First-principles data

Sr3IrO6 (space group P1) by DFT (r2SCAN) → nearest neighbours (Ir–O) 1.88 Å, nearest neighbours (Sr–O) 2.33 Å
Y6IrZn5 (space group Cmmm) by DFT (r2SCAN) → states at the Fermi level per eV per atom of its element (Y 4d) 0.80, states at the Fermi level per eV per atom of its element (Ir 5d) 0.15, states at the Fermi level per eV per atom of its element (Zn 3d) 0.013
CuAu-ordered InAlAs2 by AMSET without the carriers' screening of phonons (r2SCAN's bands fitted to HSE06's, with spin-orbit coupling) → mobility with 10¹⁹ electrons per cm³ at 600 K by AMSET 348 cm²/(V s)
Mn9FeZnAl4B10 (space group Amm2), double counting: fixed, bands: r2scan, kelvin: 600 by r2SCAN+DMFT at 600 K with a fixed double counting, paramagnetic → paramagnet's gap by DMFT 0.0 eV, paramagnet's largest lasting local moment along one axis by DMFT 0.67 μB, largest instantaneous local moment along one axis by DMFT 1.82 μB
Ta2Mo(1 0 2) (space group I4/mmm) by r2SCAN+rVV10 → surface energy 3.29 J/m2
C13H10N4O (space group P-1) by r2SCAN+rVV10 → mean Bader basin volume (C) 8.9 Å³, mean Bader basin volume (H) 6.0 Å³, mean Bader basin volume (O) 18.9 Å³, mean Bader basin volume (N) 15.8 Å³
Nd2O2Te (space group I4/mmm), holes by r2SCAN + SOC → highest power factor over relaxation time (300 K) 45 ×10¹⁰ W/(m K² s), highest power factor over relaxation time (600 K) 91 ×10¹⁰ W/(m K² s), highest power factor over relaxation time (900 K) 120 ×10¹⁰ W/(m K² s)
Mn3Co3Ga2 (space group R3m), (10-14) surface by DFT (r2SCAN) → surface energy 2.13 J/m2
CrNiSi (space group Pnma) by DFT (r2SCAN) → density 6.25 g/cm³
NiPd8Al2 (space group Immm) by DFT (r2SCAN) → quadrupole coupling size (Al) 1.31 MHz, highest NQR line (Al) 0.352 MHz
BaNd2ZnO5 (space group I4/mcm) by PBE0 → electronic permittivity 4.14
C15 TaCo2 (space group Fd-3m), Ta 4f core level, reference: tantalum, in space group 229 by DFT (r2SCAN) → binding energy from the Fermi level 22.34 eV, binding energy shift 0.74 eV, initial state part of the shift 0.76 eV, screening part of the shift -0.02 eV
monoclinic Cu2SiS3 by Boltzmann equation in r2SCAN → share of the lattice thermal conductivity that is tunnelling between modes at 300 K by the Boltzmann equation in r2SCAN 3.42 %, ratio of the best direction's lattice thermal conductivity to the worst's at 300 K by the Boltzmann equation in r2SCAN 1.20, lattice thermal conductivity in its worst direction at 300 K by the Boltzmann equation in r2SCAN 4.23 W/(m K), mean width of the phonons, as a share of their frequency, in r2SCAN at 300 K 3.8 %, mean lattice thermal conductivity at 300 K by the Boltzmann equation in r2SCAN 4.54 W/(m K); vs measured: thermal conductivity = 1.2 W/(m K) (low-temperature allotrope, polycrystal, 298 K)
calcium thiogallate (space group Fddd), point defect Ni_Ga, site 32h at 0.12 0.26 0.75, in the growth that favours it most by r2SCAN with HSE06 band edges → formation energy with Fermi level at valence band top (charge +1) 0.76 eV, formation energy with Fermi level at valence band top (charge -1) 2.62 eV, formation energy with Fermi level at valence band top (charge -2) 5.92 eV, formation energy with Fermi level at valence band top (charge -3) 10.04 eV
BaCaAs2O7 (space group P-1) by DFT (r2SCAN) → energy above hull 0.0 meV/atom, cohesive energy 4.99 eV/atom, density 4.41 g/cm³
Ga3Al3P4N2 (space group P3m1) by DFT (PBEsol) → volume 16.8 Å³/atom
FrRb3S2 (space group P-4m2) by r2SCAN+rVV10 shifted to the HSE06 gap → calculated onset above band gap 0.66 eV, onset of direct absorption at 10 per μm 3.79 eV, direct absorption at 589 nm 0.00 per μm, efficiency of an ideal solar cell 0.5 μm thick by direct absorption 2.2 %
SrPt2GaGe (space group P4/nmm) by DFT (r2SCAN) → interband ε2 (3 eV) 6.6, interband ε2 (5 eV) 5.1
tetragonal V2O(PO4) by r2SCAN+U (remark: has imaginary modes) → most imaginary phonon frequency -51 cm-1
Sr2MgSb2 (space group Cmc21), Sr vacancy, site 4a at 0 0.03 0 by r2SCAN+rVV10 with HSE06 band edges → transition level above valence band (0/-1) 0.05 eV, transition level below conduction band (0/-1) 1.32 eV, transition level above valence band (-1/-2) 0.18 eV, transition level below conduction band (-1/-2) 1.18 eV
molybdenum ditelluride (space group P-6m2) by r2SCAN+rVV10 → density 7.319 g/cm³, mean distance to the nearest neighbour 2.720 Å, lattice constant a 3.540 Å, lattice constant c 22.02 Å, shortest distance from Mo to another atom 2.720 Å; vs measured: MoTe2 (hexagonal, P63/mmc): density = 7.7 g/cm³ (298 K)
ScFeRh2 (space group Fm-3m) by DFT (r2SCAN) → unscreened plasma energy of free electrons 3.95 eV, lowest plasmon 9.72 eV, sunlight absorbed by an opaque piece 42 %, daylight through a 10 nm film 21 %, mean interband ε2 from 800 to 2500 nm 36
FeRh5Ga2 (space group I4/mmm) by DFT (r2SCAN) → log moment slope with log volume 0.71, hydrostatic bulk modulus 224 GPa
TiMnFeAl (space group F-43m) by DFT (r2SCAN) (remark: metallic, and in good metals electrons carry most of the heat) → bulk over shear modulus 1.63, longitudinal sound speed 6.02 km/s, transverse sound speed 3.49 km/s, mean sound speed 3.88 km/s, Debye temperature 482 K, minimum lattice thermal conductivity 1.3 W/(m K)